DFT results

1. Pb2HfTiO6 in P4mm, #99: SevenNet-0 (machine-learned potential) cell volume 138.8 Å³, number of formula units Z 1
2. Pt4NiAl2Co3 in Amm2, #38: HSE06 conventional cell volume (20 atoms) 272.4 Å³
3. ordered PbMo0.5W0.5O4 in I-4, #82: BLYP unit cell volume (24 atoms) 394.6 Å³
4. B2 ScPt: BLYP conventional cell volume 37.56 Å³, number of formula units Z 1, volume per atom 18.78 Å³
5. ordered BaZn0.5Hg0.5O2 in P2/m, #10: PET-OMat-S (machine-learned potential) cell volume 193.7 Å³, number of atoms in the cell 8
6. ZrSiO4 in F-43m, #216: PBE conventional cell volume 570.4 Å³, number of atoms in the cell 24
7. Ti3SSe5 in P3m1: r2SCAN+D3(BJ) unit cell volume (Z = 1) 192.2 Å³, volume per atom 21.35 Å³
8. BaSr2CuF8 in P-1, #2: r²SCAN volume of the unit cell (12 atoms) 196.0 Å³
9. Li3BN2 in C2/c, #15: r2SCAN+rVV10 unit cell volume (24 atoms) 219.6 Å³
10. SrZn5Te6 in C2/m: PET-MAD-S 1.6 (machine-learned potential) volume of the unit cell (24 atoms) 652.6 Å³
11. Sb3Se2S in P-3m1: PET-MAD-S 1.6 (machine-learned potential) unit cell volume 150.1 Å³, number of formula units Z 1
12. Mn5F12 in P-1: r²SCAN unit-cell volume 223.9 Å³, number of atoms in the cell 17, volume per atom 13.17 Å³
13. Y2S3 in C2/c: PBEsol unit cell volume (Z = 4) 498.9 Å³
14. CaInAs in P3m1, #156: PBEsol unit cell volume 80.07 Å³, number of atoms in the cell 3, volume per atom 26.69 Å³
15. Si3H2 in Pmna, #53: PBE unit cell volume 374.6 Å³, number of atoms in the cell 20, volume per atom 18.73 Å³
16. GdAl2Si2 in P-3m1, #164: PBEsol volume of the unit cell 99.07 Å³, number of formula units Z 1
17. In2Ga2N3As in Pm: r2SCAN+D3(BJ) unit cell volume (Z = 1) 141.8 Å³
18. BaLa2Ga3 in P4/mmm, #123: r²SCAN unit cell volume 174.2 Å³, number of atoms in the cell 6
19. WCo in Pmma, #51: PBEsol volume of the conventional unit cell 50.77 Å³, number of formula units Z 2, volume per atom 12.69 Å³
20. ScInS3 in Cmc21: HSE06+D3 volume of the unit cell (Z = 4) 473.9 Å³, volume per atom 23.70 Å³
21. Li2CuSn in F-43m, #216: PET-MAD-S 1.6 (machine-learned potential) cell volume V 243.8 Å³, number of formula units Z 4
22. La2Rh6B in Fm-3m, #225: r²SCAN cell volume 582.5 Å³, number of atoms in the cell 36
23. RbSc15O4 in P63/mmc: r²SCAN volume of the unit cell (40 atoms) 797.2 Å³
24. ferroelectric LiNbO3: r²SCAN volume of the unit cell (hexagonal axes, 30 atoms) 317.3 Å³
25. Ba7Sr8MoO16 in C2/m, #12: r²SCAN unit cell volume 1197 Å³, number of atoms in the cell 64
26. monoclinic SrC2: r2SCANh volume of the unit cell (Z = 4) 230.8 Å³
27. BaTe in P63/mmc, #194: MS-PBEl cell volume V 178.5 Å³, number of formula units Z 2, volume per atom 44.63 Å³
28. Mg3HgS2SeTe in Cm, #8: MACE-MPA-0 (machine-learned potential) unit cell volume 447.6 Å³, number of formula units Z 2
29. ScV2O6 in Cm, #8: r2SCAN+U unit-cell volume (18 atoms) 202.0 Å³, volume per atom 11.22 Å³
30. Ga3Bi5 in P2/m, #10: r2SCAN+rVV10 unit cell volume 1857 Å³, number of atoms in the cell 64
31. ordered K0.5Na0.5H2N in Pm, #6: PET-OMAD-S (machine-learned potential) volume of the conventional unit cell (8 atoms) 94.61 Å³
32. MgHf3O in Cmcm, #63: r²SCAN volume of the unit cell (20 atoms) 355.0 Å³, volume per atom 17.75 Å³